Calculated properties

GeAsSe (Pnna) / r2SCAN+rVV10 / unit-cell volume (24 atoms): 616.8 Å³ / volume per atom: 25.70 Å³
Sr7CaAs4 (R3m) / optB88-vdW / unit-cell volume (hexagonal axes): 1530 Å³ / number of formula units Z: 3